First-principles data

Compound, Space group, Theory, Net moment [μB/formula unit]
tetragonal rutile vanadium dioxide, -, vdW-DF2, 1.00
Sn2Sb2Se5, Pnma, HSE06, 0.00
bismuth tantalum sulfide (BiTa2S4), R32, r²SCAN+rVV10, 0.00
intermetallic Hf2Cr3Re, P63/mmc, r2SCAN, 0.15